First-principles data

Crystal & Space group & System & Method & Result \\
\hline
h-BN & P6₃/mmc, no. 194 & C-H pair (C_B–Hᵢ) & PBE0 & binding energy of the complex for C_B⁺ + Hᵢ⁺ -> (C_B-Hᵢ)²⁺ (positive if bound) -0.81 eV; binding energy of the complex for C_B⁺ + Hᵢ⁻ -> (C_B-Hᵢ)⁰ (positive if bound) 2.64 eV \\
Ag₂ScAlO₄ & P-3m1, no. 164 & T = 600 K & r2SCAN & lattice thermal conductivity 8.6 W m⁻¹ K⁻¹; isotopically pure lattice thermal conductivity 8.6 W m⁻¹ K⁻¹; lattice thermal conductivity κL for 100 nm grains 6.8 W m⁻¹ K⁻¹; phonon thermal diffusivity Dph 2.8 mm²/s; volumetric heat capacity at constant volume 3.12 MJ/(m³ K); mode-heat-capacity-weighted average anharmonic linewidth as a percentage of frequency 4.3 \\